KTbS2 (R-3m) by r²SCAN+rVV10 → density of states effective mass for electrons 1.4 m_e, conduction band effective density of states Nc at 300 K 4e+19 per cm³, ΔE to next CB 2.61 eV, effective mass of holes 0.85 m_e, hole density-of-states effective mass 1.7 m_e, effective density of states at the valence band edge at 300 K 5.4e+19 per cm³
SrPd5 (10-10) [P6/mmm] on top of KNdS2 (10-14) [R-3m] by r²SCAN+rVV10 with HSE06 band edges (remark: this method failed a lab check: a barrier's change between two metals on one substrate; 4f levels left out) → n-type Schottky barrier 1.32 eV, p-type Schottky barrier 1.75 eV
CrO3 (chromium trioxide) (No. 40), chlorine at the oxygen position (ClO), 4b site (0.25, 0.28, 0.13), in equilibrium with the compound's decomposition products by r²SCAN+rVV10 with HSE06 band edges → formation energy at the VBM for charge state +1 0.08 eV, formation energy at the VBM for charge state 0 1.80 eV
CdZn4Te4S (No. 44), holes by r²SCAN + SOC → thermoelectric power (TEP) at 600 K with doping of 1e+18 per cubic centimetre 530 uV/K, thermoelectric power (TEP) at 600 K with doping of 1e+19 per cubic centimetre 335 uV/K, thermoelectric power (TEP) at 600 K with doping of 1e+20 per cubic centimetre 163 uV/K, thermoelectric power (TEP) at 600 K with doping of 1e+21 per cubic centimetre 57 uV/K
rutile germanium dioxide, defect pair of aluminum at the germanium position and an oxygen-site vacancy (AlGe–VO) by HSE06 → net magnetic moment of the defect with charge +1 0 μ_B, net magnetic moment of the defect with charge -1 0 μ_B
CoHfBr6 (No. 163) by r²SCAN+U+rVV10 shifted to the HSE06 gap → direct absorption edge (α = 1 μm⁻¹) 3.67 eV, calculated E_onset − Eg 0.07 eV, direct absorption edge (α = 10 μm⁻¹) 4.33 eV, direct optical absorption coefficient α at λ = 589 nm 0.00 per μm, ideal PCE at 0.5 μm absorber thickness (direct transitions only) 0.6 %
AgSnO(PO4) (No. 15), at a temperature of 600 K by r2SCAN → intragrain lattice thermal conductivity along a for a grain size of 100 nm 1.1 W/(m·K), κL along b in a single 100 nm grain 1.4 W/(m·K), lattice thermal conductivity along the c axis within a single 100 nm grain 1.3 W/(m·K)
CrGa4 (No. 229), holes by r²SCAN + SOC (remark: The undoped crystal's own electrons and holes change the coefficient by 10 μV/K or more up to 10²¹ per cm³ at 300 K, up to 10²¹ at 600 K and up to 10²¹ at 900 K, and the second set's often at heavier doping and lower temperature too. Those values hang on the overlap, and on giving electrons and holes the same relaxation time. HSE06 gives these bands no gap) → maximum PF/τ at 300 K 7.4 ×10¹⁰ W/(m K² s), maximum PF/τ at 600 K 28 ×10¹⁰ W/(m K² s), maximum PF/τ at 900 K 47 ×10¹⁰ W/(m K² s)
orthorhombic ZnSb (Pbca) by r²SCAN+rVV10 → ΔHf -0.05 eV/atom [experiment: formation enthalpy = -3.5 kcal/mol, or -0.0759 eV/atom (298 K)]
ScNiRhSi3 (No. 139) by r2SCAN → occupation n_3d per Sc atom 1.9, barycentre of the filled part of the Sc 3d band referenced to the Fermi energy -2.36 eV, occupation n_3d per Ni atom 8.9, barycentre of the filled part of the Ni 3d band referenced to the Fermi energy -3.03 eV, occupation n_4d per Rh atom 8.4, barycentre of the filled part of the Rh 4d band referenced to the Fermi energy -3.32 eV
Cs3Er2Br9 (No. 167) by r²SCAN+rVV10 → electron effective mass 3.70 m_e
CaBi2O4 (Cm) by r2SCAN → energy above the hull (EAH) 112 meV/atom, atomization energy per atom 4.34 eV/atom, density 7.22 g/cm^3, formation energy E_f calculated with spin–orbit coupling (SOC) -1.640 eV/atom